Computed values

According to PBEsol+DMFT, AsFeTi [P-62m, #189] has an electronic heat capacity coefficient γ of 12.432 mJ/(mol K²).
At the PBEsol+DMFT level, IrNi [P4/mmm] shows an electronic heat capacity coefficient γ of 5.998 mJ/(mol K²).
At the PBEsol+DMFT level, NiSi7TaW3 [Pmm2, #25] shows an electronic heat capacity coefficient γ of 19.22 mJ/(mol K²).
According to PBEsol+DMFT, VP (vanadium phosphide) [I41md, #109] has an electronic heat capacity coefficient γ of 0.608 mJ/(mol K²).
According to PBEsol+DMFT, Co2Ni [I4/mmm, #139] has an electronic heat capacity coefficient γ of 56.55 mJ/(mol K²).
At the PBEsol+DMFT level, the Al3PtTi2 (010) surface [Cmmm, #65] (12.0 Å film) shows an electronic heat capacity coefficient γ of 19.146 mJ/(mol K²).
At the PBEsol+DMFT level, Co2PdPtNi8 [C2/m] shows an electronic heat capacity coefficient γ of 289.0 mJ/(mol K²).
At the PBEsol+DMFT level, O2STi2 [C2, #5] shows an electronic heat capacity coefficient γ of 7.650 mJ/(mol K²).